Crystal & Space group & System & Theory & Remark & Result \\
\hline
Ga2Al4P3Sb3 & P-4m2 & -2.4% biaxial strain in the (001) plane & r2SCAN & - & cell volume per atom 24 Å³/atom \\
Ti3O3N2 & Cm & - & r2SCAN & - & pressure derivative of the band gap 3.6 meV/GPa; computed ∂E_g/∂(ln V) -0.73 eV; computed logarithmic volume derivative of the minimum direct bandgap -0.69 eV; inverse volume compressibility 203 GPa \\
MgGaSbSe(011) surface & Pmn21 & - & r2SCAN+rVV10 & may be polar & surface energy 0.8 J/m2 \\
spinel Tm2MgSe4 & - & at 300 K & r2SCAN+rVV10 & - & median mean free path (MFP) of heat-conducting phonons 140 nm; median group speed of heat-conducting phonon modes 1.8 km s⁻¹; median relaxation time τ of the heat carriers 45 ps \\
zinc beryllium selenide ZnBeSe2 & Cm & - & r2SCAN & - & splitting of the top two valence bands 0.01 eV \\
barium lanthanum aluminum oxide BaLaAlO4 & P212121 & - & HSE06 & - & high-frequency dielectric constant ε_∞ 3.64; n 1.91; birefringence δ 0.044; optical reflectivity at photon energies below E_g 0.098; electronic dipole polarizability 11.7 Å³ per formula unit \\
Ca4MgSi2N6 & Fddd & La on Ca's site, site 16g at 0.12 0.12 0.47, in the growth that favours it most & r2SCAN with HSE06 band edges & further charges may be stable & E_form (E_F at midgap) -0.02 eV \\
RuNiAl2 & P4/mmm & +2% biaxial strain in the (100) plane & r2SCAN & - & unit cell dimension c 3.072 Å; crystal density 6.912 g/cm³; mean nearest-neighbour (NN) spacing 2.531 Å; shortest center-to-vertex distance in the Ni coordination polyhedron 2.531 Å; longest Ni bond length in the first coordination shell 2.584 Å; ε_zz (z normal to the (100) plane) -1.255 % \\
Y4Au3Ga intermetallic & Pmm2 & - & r2SCAN & - & minimum Au–Ga interatomic distance 2.90 Å; first-neighbor distance r(Au–Au) 2.99 Å; minimum Y–Au interatomic distance 3.00 Å \\
Rh2MnSi & P4/mmm & - & r2SCAN & - & Bader partial charge averaged over Rh sites -0.90 e; Bader partial charge averaged over Mn sites 0.76 e; Bader partial charge averaged over Si sites 1.05 e \\
Mg2Zn3Al intermetallic & R-3m & - & r2SCAN & - & electrical resistivity at 300 K 11 μΩ cm \\
NiFe2V3(PO4)6 & P1 & - & r2SCAN+U shifted to the HSE06 gap & - & principal refractive index at 589 nm (43° from b) 2.08; refractive index at 589 nm at 24° to the c axis 2.12; index of refraction at 14° to the a-axis for a wavelength of 589 nm 2.14 \\
La4AsPTe2 & P2/m & - & r2SCAN+rVV10 & - & real part of the dielectric function at 633 nm 6.8; ε_2 at 633 nm 1.6 \\
barium gold silicide BaAu3Si & P4/nmm & - & HSE06 & - & ΔH_f -0.5 eV/atom \\
stannite Ag2ZnSnS4 (001) covered by rhombohedral YI3 (0001) & - & - & r2SCAN+rVV10 & - & interface separation energy 0.275 J/m2; minimum distance across the interface d_min 3.06 Å; interface dipole (ID) -0.575 eV \\
ZrIBr & P21/m & - & r2SCAN+SOC & - & r2SCAN band gap with spin-orbit coupling 0.22 eV \\